Calculated properties

PBEsol+DMFT run on NbSe2 (space group P6_3mc, No. 186) finished: electronic specific heat coefficient = 5.097 mJ/(mol K²) [lab value: NbSe2 (P63/mmc): Sommerfeld coefficient 20.49 mJ/(mol K²)]
PBEsol+DMFT run on Hf2CrIn (space group P4/mmm, No. 123) finished: electronic specific heat coefficient = 7.568 mJ/(mol K²)
PBEsol+DMFT run on ordered Nb0.5Ta0.5Al (space group Cmmm, No. 65) finished: electronic specific heat coefficient = 2.106 mJ/(mol K²)
PBEsol+DMFT run on CoSn (space group P2_1/m, No. 11), cell parameters taken from AuSn finished: electronic specific heat coefficient = 25.10 mJ/(mol K²)
PBEsol+DMFT run on Ti3Zn2Al (space group Cmmm) finished: electronic specific heat coefficient = 20.802 mJ/(mol K²)
PBEsol+DMFT run on MoPt2Cu (space group P4/mmm, No. 123) finished: electronic specific heat coefficient = 5.588 mJ/(mol K²)
PBEsol+DMFT run on La3Co2Ga3 (space group C2/m, No. 12), (010) face, t_film = 4.4 Å finished: electronic specific heat coefficient = 15.064 mJ/(mol K²)
PBEsol+DMFT run on LuRu2GeSi (space group I4mm, No. 107) finished: electronic specific heat coefficient = 5.770 mJ/(mol K²)
PBEsol+DMFT run on TiCo3Al2 (space group P4/mmm, No. 123) finished: electronic specific heat coefficient = 18.000 mJ/(mol K²)
PBEsol+DMFT run on Pd2PtTeS4Se (space group P1, No. 1) finished: electronic specific heat coefficient = 8.253 mJ/(mol K²)
PBEsol+DMFT run on DyCo2Ge2 (space group I4/mmm, No. 139) finished: electronic specific heat coefficient = 9.525 mJ/(mol K²)
PBEsol+DMFT run on In4Ni4BiSb3 (space group P-43m, No. 215) finished: electronic specific heat coefficient = 10.96 mJ/(mol K²)